r2SCAN and HSE06 gives GdNbO4 (P2/c, #13) a strongest infrared line of 650 cm-1, a strongest infrared line's intensity of 1542 km/mol, a total infrared intensity of 6719 km/mol and a highest polar longitudinal frequency of 849 cm-1.
r2SCAN gives Bi2CuSbO6 (P21/c, #14) a strongest infrared line of 440 cm-1, a strongest infrared line's intensity of 829 km/mol, a total infrared intensity of 9180 km/mol and a highest polar longitudinal frequency of 645 cm-1.
r2SCAN gives Sr2TeF2 (I4/mmm, #139) a strongest infrared line of 229 cm-1, a strongest infrared line's intensity of 597 km/mol, a total infrared intensity of 1277 km/mol and a highest polar longitudinal frequency of 363 cm-1.
r2SCAN+rVV10 and r2SCAN predicts that KNdS2 (R-3m, #166) has a strongest infrared line of 176 cm-1, a strongest infrared line's intensity of 1211 km/mol, a total infrared intensity of 1529 km/mol and a highest polar longitudinal frequency of 296 cm-1.
r2SCAN predicts that LaTaO4 (P2/c) has a strongest infrared line of 631 cm-1, a strongest infrared line's intensity of 1294 km/mol, a total infrared intensity of 6341 km/mol and a highest polar longitudinal frequency of 817 cm-1.
r2SCAN predicts that double perovskite LiBa2ReO6 (Fm-3m) has a strongest infrared line of 247 cm-1, a strongest infrared line's intensity of 3344 km/mol, a total infrared intensity of 8741 km/mol and a highest polar longitudinal frequency of 719 cm-1.
r2SCAN predicts that Tb2O2S (P-3m1, #164) has a strongest infrared line of 375 cm-1, a strongest infrared line's intensity of 1768 km/mol, a total infrared intensity of 3617 km/mol and a highest polar longitudinal frequency of 557 cm-1.
r2SCAN+U and HSE06 gives KMnP4O12 (C2/m, #12) a strongest infrared line of 909 cm-1, a strongest infrared line's intensity of 2858 km/mol, a total infrared intensity of 14235 km/mol and a highest polar longitudinal frequency of 1330 cm-1.
r2SCAN+U and HSE06 predicts that GaSnMoO6 (P42nm, #102) has a strongest infrared line of 396 cm-1, a strongest infrared line's intensity of 3382 km/mol, a total infrared intensity of 11429 km/mol and a highest polar longitudinal frequency of 789 cm-1.
PBEsol+U predicts that GdFeO3-type LaTiO3 has a strongest infrared line of 341 cm-1, a strongest infrared line's intensity of 692 km/mol, a total infrared intensity of 5214 km/mol and a highest polar longitudinal frequency of 656 cm-1.
r2SCAN predicts that β-K2SO4-type Ba2SiO4 has a strongest infrared line of 906 cm-1, a strongest infrared line's intensity of 892 km/mol, a total infrared intensity of 4480 km/mol and a highest polar longitudinal frequency of 979 cm-1.
r2SCAN+U and HSE06 gives BaMn2V2O8 (R-3) a strongest infrared line of 724 cm-1, a strongest infrared line's intensity of 5178 km/mol, a total infrared intensity of 9407 km/mol and a highest polar longitudinal frequency of 969 cm-1.
r2SCAN gives LaYS2F2 (P4mm) a strongest infrared line of 193 cm-1, a strongest infrared line's intensity of 932 km/mol, a total infrared intensity of 2912 km/mol and a highest polar longitudinal frequency of 413 cm-1.
r2SCAN and HSE06 gives Mg2MnN2 (C2/m) a strongest infrared line of 518 cm-1, a strongest infrared line's intensity of 2022 km/mol, a total infrared intensity of 5640 km/mol and a highest polar longitudinal frequency of 720 cm-1.
r2SCAN+U and HSE06 gives Ag2MnF5 (C2/c, #15) a strongest infrared line of 523 cm-1, a strongest infrared line's intensity of 326 km/mol, a total infrared intensity of 1780 km/mol and a highest polar longitudinal frequency of 619 cm-1.
r2SCAN+rVV10 and r2SCAN predicts that MgZnTe2 (Pmn21) has a strongest infrared line of 254 cm-1, a strongest infrared line's intensity of 185 km/mol, a total infrared intensity of 813 km/mol and a highest polar longitudinal frequency of 286 cm-1.
r2SCAN+rVV10 and r2SCAN predicts that RhBr3 (C2/m) has a strongest infrared line of 249 cm-1, a strongest infrared line's intensity of 55.5 km/mol, a total infrared intensity of 134 km/mol and a highest polar longitudinal frequency of 259 cm-1.
r2SCAN+rVV10 and r2SCAN gives AgCd2AlTe4 (I-42m, #121) a strongest infrared line of 304 cm-1, a strongest infrared line's intensity of 537 km/mol, a total infrared intensity of 1311 km/mol and a highest polar longitudinal frequency of 316 cm-1.
r2SCAN gives Y2ZrS5 (Pnma) a strongest infrared line of 217 cm-1, a strongest infrared line's intensity of 940 km/mol, a total infrared intensity of 4650 km/mol and a highest polar longitudinal frequency of 368 cm-1.
r2SCAN predicts that CaGa2O4 (P21/c) has a strongest infrared line of 518 cm-1, a strongest infrared line's intensity of 471 km/mol, a total infrared intensity of 3973 km/mol and a highest polar longitudinal frequency of 786 cm-1.
r2SCAN+U and HSE06 predicts that Na4FeO3 (Cc, #9) has a strongest infrared line of 536 cm-1, a strongest infrared line's intensity of 477 km/mol, a total infrared intensity of 2454 km/mol and a highest polar longitudinal frequency of 647 cm-1.
r2SCAN and HSE06 predicts that RbGdW2O8 (C2/c) has a strongest infrared line of 758 cm-1, a strongest infrared line's intensity of 2294 km/mol, a total infrared intensity of 11471 km/mol and a highest polar longitudinal frequency of 943 cm-1.
r2SCAN predicts that AgBSe2 (I-42d, #122) has a strongest infrared line of 578 cm-1, a strongest infrared line's intensity of 481 km/mol, a total infrared intensity of 1098 km/mol and a highest polar longitudinal frequency of 596 cm-1.
r2SCAN predicts that RbNaO (P4/nmm) has a strongest infrared line of 253 cm-1, a strongest infrared line's intensity of 518 km/mol, a total infrared intensity of 912 km/mol and a highest polar longitudinal frequency of 402 cm-1.
r2SCAN+rVV10 and r2SCAN gives GaAl2Te3 (C2/m, #12) a strongest infrared line of 260 cm-1, a strongest infrared line's intensity of 341 km/mol, a total infrared intensity of 981 km/mol and a highest polar longitudinal frequency of 373 cm-1.
r2SCAN gives InAlN2 (Pna21, #33) a strongest infrared line of 547 cm-1, a strongest infrared line's intensity of 588 km/mol, a total infrared intensity of 4001 km/mol and a highest polar longitudinal frequency of 801 cm-1.
r2SCAN+U and HSE06 gives SrMgCo(PO4)2 (P-1, #2) a strongest infrared line of 1102 cm-1, a strongest infrared line's intensity of 806 km/mol, a total infrared intensity of 8124 km/mol and a highest polar longitudinal frequency of 1171 cm-1.
r2SCAN and HSE06 gives Ag2ZrF7 (C2/c, #15) a strongest infrared line of 350 cm-1, a strongest infrared line's intensity of 653 km/mol, a total infrared intensity of 3715 km/mol and a highest polar longitudinal frequency of 544 cm-1.
r2SCAN+U+rVV10 and HSE06 predicts that NiCo5O12 (P-1, #2) has a strongest infrared line of 596 cm-1, a strongest infrared line's intensity of 4960 km/mol, a total infrared intensity of 12942 km/mol and a highest polar longitudinal frequency of 730 cm-1.
r2SCAN+rVV10 and r2SCAN predicts that Mg2In2Se5 (P-3m1, #164) has a strongest infrared line of 212 cm-1, a strongest infrared line's intensity of 1180 km/mol, a total infrared intensity of 2476 km/mol and a highest polar longitudinal frequency of 292 cm-1.
r2SCAN and HSE06 gives A-site-ordered perovskite SrCu3Sn4O12 a strongest infrared line of 487 cm-1, a strongest infrared line's intensity of 4743 km/mol, a total infrared intensity of 13336 km/mol and a highest polar longitudinal frequency of 712 cm-1.
r2SCAN+U and HSE06 gives BaMn(SO4)2 (R-3, #148) a strongest infrared line of 1101 cm-1, a strongest infrared line's intensity of 3589 km/mol, a total infrared intensity of 6934 km/mol and a highest polar longitudinal frequency of 1198 cm-1.